Calculated properties

## LiSn2As3O12 [Cmm2, orthorhombic], element: Sn
r2SCAN+rVV10, harmonic results
lowest optical phonon at Γ (negative if imaginary) by r2SCAN: 100 cm⁻¹
highest phonon at Γ without the LO shift by r2SCAN: 842 cm⁻¹
lowest phonon among the waves that double the cell (negative if imaginary) by r2SCAN: 60 cm⁻¹
most imaginary phonon (negative, or 0 if there is none) by r2SCAN: 0 cm⁻¹
top of the phonon spectrum by r2SCAN: 870 cm⁻¹
mean phonon frequency by r2SCAN: 423 cm⁻¹

## ScNb2AlC2 [P6_3/mmc, hexagonal]
r2SCAN, harmonic results
lowest optical phonon at Γ (negative if imaginary) by r2SCAN: 72 cm⁻¹
highest phonon at Γ without the LO shift by r2SCAN: 660 cm⁻¹
lowest phonon among the waves that double the cell (negative if imaginary) by r2SCAN: 43 cm⁻¹
most imaginary phonon (negative, or 0 if there is none) by r2SCAN: 0 cm⁻¹
top of the phonon spectrum by r2SCAN: 660 cm⁻¹
mean phonon frequency by r2SCAN: 348 cm⁻¹

## MgZrGe [Pnma, orthorhombic], element: Ge
r2SCAN, harmonic results
lowest optical phonon at Γ (negative if imaginary) by r2SCAN: 107 cm⁻¹
highest phonon at Γ without the LO shift by r2SCAN: 322 cm⁻¹
lowest phonon among the waves that double the cell (negative if imaginary) by r2SCAN: 65 cm⁻¹
most imaginary phonon (negative, or 0 if there is none) by r2SCAN: 0 cm⁻¹
top of the phonon spectrum by r2SCAN: 323 cm⁻¹
mean phonon frequency by r2SCAN: 193 cm⁻¹

## KAuO2 [Cmcm, orthorhombic]
r2SCAN+rVV10, harmonic results
lowest optical phonon at Γ (negative if imaginary) by r2SCAN: 71 cm⁻¹
highest phonon at Γ without the LO shift by r2SCAN: 614 cm⁻¹
lowest phonon among the waves that double the cell (negative if imaginary) by r2SCAN: 18 cm⁻¹
most imaginary phonon (negative, or 0 if there is none) by r2SCAN: 0 cm⁻¹
top of the phonon spectrum by r2SCAN: 690 cm⁻¹
mean phonon frequency by r2SCAN: 293 cm⁻¹